First-principles data

With r2SCAN meta-GGA, we obtain for ZrO2 in P4/n a formation enthalpy of -3.69 eV atom⁻¹. In experiments on ZrO2 (baddeleyite, P21/c), the formation enthalpy is -258.2 kcal/mol.